CsV2F7 (C2/c) / PBE+U / cell volume V: 659.6 Å³ / number of formula units Z: 4